[HSE06] SnMgSSe, nanosheet, in-plane εxx = εyy = +0.75%: calculated Eg^dir = 2.333 eV
[r²SCAN+rVV10] C-type Ho2O3(110) on cubic InP(110): work of separation = 0.759 J/m2, minimum interfacial distance = 2.16 Å, interfacial dipole = -1.71 eV
[r2SCAN] Cu3VTe3S (space group R3m): absolute value of the nuclear quadrupole coupling constant of vanadium = 1.88 MHz, highest nuclear quadrupole resonance frequency of vanadium = 0.403 MHz, EFG Vzz (Te) = -3.57 ×10²¹ V/m², tellurium electric field gradient (EFG) asymmetry parameter = 0.20, EFG Vzz (S) = -3.60 ×10²¹ V/m², sulfur electric field gradient (EFG) asymmetry parameter = 0.00
[r²SCAN+rVV10] hexagonal Ba2Ag2AsP (space group P-6m2), at 600 kelvin: heat-carrier mean free path (median) = 13 nm, median vg of heat-carrying phonons = 2.0 km/s, median lifetime of heat-carrying phonons = 5.6 ps
[r²SCAN+U] monoclinic Fe2P2O7 (space group P21/c): electron density-of-states effective mass = 15 m₀, effective conduction band density of states (300 K) = 1.4e+21 cm⁻³, spacing of the two lowest conduction bands in the spin channel of the CBM = 0.00 eV, hole effective mass = 42 m₀, hole density-of-states effective mass = 29 m₀, NV (300 K) = 3.9e+21 cm⁻³
[r2SCAN] hexagonal Ni16OS15 (space group P-6m2): largest local moment = 1.27 μ_B, saturation magnetisation μ_0M_s = 0.00 T
[r²SCAN+rVV10] non-crystalline SiAlZrOxNy (Si:Al:Zr = 76:17:7, O:N = 27:73) (remark: a learned potential made the glass): mass density = 3.203 g/cm³, tensile modulus = 199.023 GPa, average cation CN = 4.142, mean bond length ⟨d⟩ = 1.789 Å, formation energy per atom (E_form) = -1.615 eV per atom
[PET-OMat-S (machine-learned potential)] Sc4PAs3 (space group Cmmm), -3% uniaxial strain along [010]: frequency of the lowest Γ-point optical mode (negative values denote imaginary frequencies) = 112.1 cm⁻¹